Simulation summary

[r2SCAN+rVV10] non-crystalline (SiO2)0.788(La2O3)0.212 (remark: a learned potential made the glass; this method failed its lab check; its conductivities tend to be low): vibrational thermal conductivity at 600 K in the Allen–Feldman model = 0.752 W m⁻¹ K⁻¹
[r2SCAN + spin-orbit coupling] WSb2O6 [P-1], free holes: max. power factor/τ (T = 300 K) = 12 ×10¹⁰ W/(m K² s), max. power factor/τ (T = 600 K) = 23 ×10¹⁰ W/(m K² s), max. power factor/τ (T = 900 K) = 25 ×10¹⁰ W/(m K² s)